First-principles data

Ba4CeV3O12 (Im-3m) was studied in r2SCAN+U, where its magnetization equals 0.13 T.
Within r2SCAN+U, Tl3ZnMn2F9 (P-3m1) is found to have an average volume per atom of 14.8 Å³/atom.
ordered Hg0.75Zn0.25Se (I-42m) was studied in Stillinger-Weber (force field) (remark: without LO-TO splitting), where its highest-frequency Γ mode without LO–TO splitting equals 294 cm^-1.
Mg4SiGeO8 (F-43m) was studied in SCAN, where its conduction-band effective mass equals 0.38 m_0.
CsAl2Hf2F15 (C2) was studied in hybrid DFT (HSE06), where its computed smallest valence-to-conduction band separation at the same k-point equals 9.50 eV.
Within r2SCAN+rVV10, SrTl(110) on top of Ni2In3(10-10) is found to have a W_sep of 1.65 J/m², a shortest nearest-neighbor distance across the interface of 2.57 Å and a work function difference (SrTl minus Ni2In3) of -1.14 eV.
Cs2Sn(IO3)6 (R-3) (at a temperature of 600 K) was studied in DFT (r2SCAN), where its κ_ph ∥ a equals 0.72 W m-1 K-1, its lattice contribution to the b-axis thermal conductivity equals 0.72 W m-1 K-1 and its lattice thermal conductivity κ_l in the c direction equals 0.81 W m-1 K-1.
Ag4Au4Cd (I4/mmm) was studied in DFT (r2SCAN), where its bulk elastic modulus equals 121 GPa.
Within DFT (r2SCAN), Cs3Ba(AsO4)2 (C2/m) is found to have a Bader volume averaged over Cs sites of 34.9 Å^3, a Bader volume averaged over Ba sites of 24.2 Å^3, a Bader volume averaged over As sites of 8.0 Å^3 and a Bader volume averaged over O sites of 17.8 Å^3.
Hf5NbIn2 (I4/mmm) was studied in DFT (r2SCAN), where its Im ε_inter at ħω = 3 eV equals 15 and its Im ε_inter at ħω = 5 eV equals 11.
Within DFT (LDA), SnCd3SeTe3 (Amm2) (+3% shear strain between [100] and [010]) is found to have a DOS within ~0.2 eV of E_F of 0.148 states/eV per atom.
Tl2Sc2ZrSe6 (C2/m) was studied in r2SCAN+rVV10, where its conduction-band density-of-states effective mass equals 2.7 m_0, its effective density of states in the conduction band at room temperature equals 1.1e+20 per cm³, its energy separation to the next conduction band equals 0.23 eV, its m_h* equals 0.41 m_0, its density of states effective mass of holes equals 0.53 m_0 and its effective density of states at the valence band edge at room temperature equals 9.6e+18 per cm³.
Within r2SCAN+rVV10, Rh(001) bonded to ZrO2(110) (polar orthorhombic hafnia structure) (remark: this method failed a lab check: a work of adhesion's change between two substrates) is found to have a W_sep of 1.85 J/m², an effective work of adhesion min(W_sep, 2γ_metal) of 1.85 J/m² and a Young's contact angle of 113 deg.
Within DFT (r2SCAN), La3Au2Ga9 (Immm) is found to have a Bader volume averaged over La sites of 22.3 Å^3, a Bader volume averaged over Au sites of 24.3 Å^3 and a Bader volume averaged over Ga sites of 19.1 Å^3.
Within HISS+SOC, a (100)-oriented La2Pd2Cu surface (Immm) (4.5 Å thick) (remark: doubtful: it includes the strain energy of another functional's geometry) is found to have a surface energy γ of 0.97 J/m².
Within DFT (r2SCAN), PrSn2 (Cmmm) is found to have a R at λ = 450 nm of 50 %, a R at λ = 550 nm of 52 %, a R at λ = 633 nm of 57 % and a R at λ = 650 nm of 57 %.